r2SCAN meta-GGA predicts that ErPdGa intermetallic in Pnma has a field gradient Vzz (Pd) of 11.4 ×10²¹ V/m², a field gradient's asymmetry (Pd) of 0.29, a quadrupole coupling size (Pd) of 182 MHz, a highest NQR line (Pd) of 53.8 MHz, a field gradient Vzz (Ga) of 7.66 ×10²¹ V/m² and a field gradient's asymmetry (Ga) of 0.14.

r2SCAN with HSE06 band edges gives Mg on Li's site in LiMg2RuH7 in P63/mmc (in equilibrium with the phases into which the crystal would decompose) a formation energy with Fermi level in mid gap of -0.87 eV.

r2SCAN meta-GGA gives barium tin fluoride (BaSn₂F₆) in C2/c an electron mass (along b) of 0.92 m_e, an electron mass (along a) of 1.1 m_e and an electron mass (normal to the ab plane) of 2.3 m_e.

r2SCAN meta-GGA predicts that TlC₃H₂S in P1̄ has a highest polar longitudinal frequency of 3172 cm-1.

r2SCAN+rVV10 gives Cd₂P₂Se₆ in R3̄ a mean Bader charge (Cd) of 0.86 e, a mean Bader charge (P) of 0.42 e and a mean Bader charge (Se) of -0.43 e.

r2SCAN meta-GGA gives potassium protactinium titanium oxide (KPaTiO₅) in C2/c a field gradient Vzz (K) of 2.83 ×10²¹ V/m², a field gradient's asymmetry (K) of 0.67, a quadrupole coupling size (K) of 4.13 MHz, a highest NQR line (K) of 2.21 MHz, a field gradient Vzz (Pa) of 21.3 ×10²¹ V/m² and a field gradient's asymmetry (Pa) of 0.63.

r2SCAN meta-GGA predicts that Sr₃Mg₂Au₃In intermetallic in Amm2 has a mean Bader basin volume (Sr) of 20.0 Å³, a mean Bader basin volume (Mg) of 10.7 Å³, a mean Bader basin volume (Au) of 41.7 Å³ and a mean Bader basin volume (In) of 30.9 Å³.

r2SCAN + spin-orbit coupling gives C₂₀H₁₄F₄N₄O₂ in P1̄ a valence spin splitting of 0.00 meV, a valence spin splitting coefficient α of 0.00 eV Å, a conduction spin splitting of 0.00 meV and a conduction spin splitting coefficient α of 0.00 eV Å.

r2SCAN meta-GGA gives Cu₅Ag₂ intermetallic in I4/mmm a mean Bader basin volume (Cu) of 11.8 Å³ and a mean Bader basin volume (Ag) of 16.5 Å³.

HSE06 hybrid DFT predicts that platinum gallium chromium oxide (PtGaCrO₆) in P4₂nm has a calculated band gap of 0.00 eV.

GAM predicts that Pb2InNbO6 in Fm-3m has a mean electronic relative permittivity of 6.462, a long-wavelength refractive index (mean over directions) of 2.542 and a birefringence (extraordinary less ordinary index) of 0.000.

DFT (PBEsol) predicts that Ta₂NbWAg₂ intermetallic in Cmmm has a calculated band gap of 0.00 eV.

r2SCAN meta-GGA predicts that the (0 1 0) CdAlAsSe surface in Pca2₁ has a surface energy of 0.30 J/m².

HSE06 + spin-orbit coupling predicts that negative charge carriers (e⁻) in barium yttrium tungsten oxide (Ba₆Y₂W₃O₁₈) in R3̄m has a Seebeck coefficient at 900 K (doping 1e+18 per cm³) of -766 μV/K, a Seebeck coefficient at 900 K (doping 1e+19 per cm³) of -568 μV/K, a Seebeck coefficient at 900 K (doping 1e+20 per cm³) of -369 μV/K and a Seebeck coefficient at 900 K (doping 1e+21 per cm³) of -164 μV/K.

r2SCAN meta-GGA predicts that MnIr₆Al₅ intermetallic in Cmmm has a formation energy of -0.96 eV per atom.

optB86b-vdW gives CrCo₂Sn intermetallic in Fm3̄m (fixed CrRh₂Sn cell) a magnetic moment of 1.02 μB per atom.

r2SCAN+rVV10 gives Sr6Bi3O in Cmc21 an electrons per atom (filled shells, Bi 6s) of 1.8, a band centre from the Fermi level (filled shells, Bi 6s) of -11.01 eV, an electrons per atom (filled shells, Bi 6p) of 4.9, a band centre from the Fermi level (filled shells, Bi 6p) of -2.43 eV, an electrons per atom (filled shells, O 2p) of 5.4 and a band centre from the Fermi level (filled shells, O 2p) of -4.54 eV.

GW (G₀W₀@r2SCAN) predicts that AlSiTe3 in P-31m has a calculated least direct gap of 2.13 eV, a quasiparticle weight at valence top of 0.77, a quasiparticle weight at conduction bottom of 0.79, a calculated band gap with spin-orbit coupling of 1.78 eV and a calculated least direct gap with spin-orbit coupling of 1.95 eV.

r2SCAN with HSE06 band edges predicts that interstitial selenium in chalcopyrite CuAlSe₂ (under the most favorable growth conditions for the defect) has a formation energy with Fermi level in mid gap of 2.36 eV.

r2SCAN meta-GGA gives gadolinium bismuth oxide (GdBiO₄) in C2/c a quadrupole coupling size (Bi) of 193 MHz and a highest NQR line (Bi) of 32.2 MHz.

r2SCAN+rVV10 gives gadolinium yttrium bromide (GdYBr₃) in C2/m a magnetic moment of 0.00 μB per atom.

r2SCAN+rVV10 gives TaNbGe2As6 in C2/m a density of 7.17 g/cm³, an energy above competing phases of 74 meV/atom and a states at Fermi level of 0.07 per eV per atom.

r2SCAN meta-GGA predicts that Fe₂NiPt intermetallic in Pmmm has a sizes of spin moments (with spin-orbit coupling, Fe) of 3.10 μB, a sizes of spin moments (with spin-orbit coupling, Ni) of 0.83 μB, a sizes of spin moments (with spin-orbit coupling, Pt) of 0.35 μB and a net spin moment (with spin-orbit coupling) of 7.10 μB per formula unit.

r2SCAN+rVV10 with HSE06 band edges gives a fcc Al(111)/rhombohedral CsICl₂(0001) Schottky contact, lattice match 4 (remark: this method failed a lab check: a barrier's change between two metals on one substrate) an electron barrier of 1.58 eV and a hole barrier of 1.63 eV.